DFT-r2SCAN run on RhPS (space group P213, No. 198) finished: elastic constant C11 = 386 GPa, elastic constant C12 = 67.7 GPa, elastic constant C44 = 93.5 GPa
DFT-r2SCAN run on Sc6CoGa2 (space group P-62m, No. 189) finished: elastic constant C11 = 120 GPa, elastic constant C12 = 64.1 GPa, elastic constant C13 = 51.0 GPa, elastic constant C33 = 118 GPa, elastic constant C44 = 54.3 GPa
r2SCAN+rVV10 run on Sr2CaAs2 (space group Ibam) finished: elastic constant C44 = 20.2 GPa, elastic constant C55 = 21.6 GPa, elastic constant C66 = 18.5 GPa
DFT-r2SCAN run on TaNbV2Ni2 (space group Amm2) finished: elastic constant C44 = 83.2 GPa, elastic constant C55 = 78.5 GPa, elastic constant C66 = 87.5 GPa
r2SCAN+rVV10 run on BaAgScSe3 (space group P21/m, No. 11) finished: elastic constant C46 = -0.7 GPa
DFT-r2SCAN run on BaMgRuGa2 (space group P4/mmm, No. 123) finished: elastic constant C11 = 200 GPa, elastic constant C12 = 12.9 GPa, elastic constant C13 = 9.2 GPa, elastic constant C33 = 159 GPa, elastic constant C44 = 18.5 GPa, elastic constant C66 = 21.6 GPa
DFT-r2SCAN run on Y2ScAg (space group Imm2, No. 44) finished: elastic constant C44 = 24.9 GPa, elastic constant C55 = 31.9 GPa, elastic constant C66 = 35.7 GPa
DFT-r2SCAN run on Ta4Nb5Rh2 (space group C2/m, No. 12) finished: elastic constant C44 = 66.9 GPa, elastic constant C55 = 75.8 GPa, elastic constant C66 = 62.7 GPa, elastic constant C15 = -4.7 GPa, elastic constant C25 = -7.3 GPa, elastic constant C35 = 1.7 GPa
DFT-r2SCAN run on Ag2TeO5 (space group Cc, No. 9) finished: elastic constant C44 = 22.7 GPa, elastic constant C55 = 68.1 GPa, elastic constant C66 = 31.7 GPa, elastic constant C15 = 25.0 GPa, elastic constant C25 = 22.0 GPa, elastic constant C35 = -19.2 GPa
DFT-r2SCAN run on Ti2MnNiPt2Al2 (space group P-4m2, No. 115) finished: elastic constant C11 = 326 GPa, elastic constant C12 = 114 GPa, elastic constant C13 = 165 GPa, elastic constant C33 = 271 GPa, elastic constant C44 = 108 GPa, elastic constant C66 = 57.6 GPa
r2SCAN+U run on V2O3F3 (space group P1, No. 1) finished: elastic constant C44 = 52.9 GPa, elastic constant C55 = 49.6 GPa, elastic constant C66 = 51.6 GPa, elastic constant C14 = 20.9 GPa, elastic constant C15 = -5.4 GPa, elastic constant C16 = -5.7 GPa
r2SCAN+rVV10 run on Y6Sn2TeSe3 (space group C2/m, No. 12) finished: elastic constant C11 = 158 GPa, elastic constant C12 = 25.4 GPa, elastic constant C13 = 24.5 GPa, elastic constant C22 = 116 GPa, elastic constant C23 = 62.6 GPa, elastic constant C33 = 120 GPa
r2SCAN+U run on A-site-ordered perovskite TbCu3Fe4O12 finished: elastic constant C11 = 347 GPa, elastic constant C12 = 144 GPa, elastic constant C44 = 104 GPa
r2SCAN+rVV10 run on Ta2VSe2S4 (space group R3m, No. 160) finished: elastic constant C11 = 185 GPa, elastic constant C12 = 61.0 GPa, elastic constant C13 = 8.2 GPa, elastic constant C33 = 47.9 GPa, elastic constant C44 = 9.8 GPa, elastic constant C14 = 0.4 GPa
r2SCAN+U run on MgMnSi2O6 (space group C2/c, No. 15) finished: elastic constant C44 = 66.2 GPa, elastic constant C55 = 61.9 GPa, elastic constant C66 = 45.0 GPa, elastic constant C15 = 26.4 GPa, elastic constant C25 = 7.5 GPa, elastic constant C35 = 3.7 GPa
DFT-r2SCAN run on BaSr3Si2 (space group Pmc21) finished: elastic constant C11 = 55.1 GPa, elastic constant C12 = 22.3 GPa, elastic constant C13 = 16.1 GPa, elastic constant C22 = 53.1 GPa, elastic constant C23 = 20.2 GPa, elastic constant C33 = 45.2 GPa
DFT-r2SCAN run on Sc2Hf2Sn2N (space group I4/mmm, No. 139) finished: elastic constant C11 = 200 GPa, elastic constant C12 = 75.8 GPa, elastic constant C13 = 53.6 GPa, elastic constant C33 = 196 GPa, elastic constant C44 = 28.1 GPa, elastic constant C66 = 54.9 GPa
DFT-r2SCAN run on KNaThF6 (space group P-3, No. 147) finished: elastic constant C15 = -2.4 GPa
DFT-r2SCAN run on MoMn8Ru3 (space group P3m1, No. 156) finished: elastic constant C11 = 273 GPa, elastic constant C12 = 59.5 GPa, elastic constant C13 = 60.9 GPa, elastic constant C33 = 302 GPa, elastic constant C44 = 83.2 GPa, elastic constant C14 = 2.3 GPa
DFT-r2SCAN run on V4NiPt5 (space group P4/mmm) finished: elastic constant C11 = 464 GPa, elastic constant C12 = 52.6 GPa, elastic constant C13 = 154 GPa, elastic constant C33 = 381 GPa, elastic constant C44 = 149 GPa, elastic constant C66 = 66.3 GPa
DFT-r2SCAN run on LuRhSn (space group P-62m) finished: elastic constant C11 = 200 GPa, elastic constant C12 = 89.5 GPa, elastic constant C13 = 102 GPa, elastic constant C33 = 135 GPa, elastic constant C44 = 60.9 GPa
DFT-r2SCAN run on Sr3Al2Sn2 (space group Immm, No. 71) finished: elastic constant C44 = 21.1 GPa, elastic constant C55 = 27.8 GPa, elastic constant C66 = 31.1 GPa
DFT-r2SCAN run on Cs2Zn(N3)4 (space group Pca21, No. 29) finished: elastic constant C44 = 8.2 GPa, elastic constant C55 = 6.0 GPa, elastic constant C66 = 8.5 GPa
DFT-r2SCAN run on Bi2Pd3O8 (space group C2/m) finished: elastic constant C44 = 32.5 GPa, elastic constant C55 = 51.3 GPa, elastic constant C66 = 7.4 GPa, elastic constant C15 = -0.1 GPa, elastic constant C25 = -10.2 GPa, elastic constant C35 = 12.2 GPa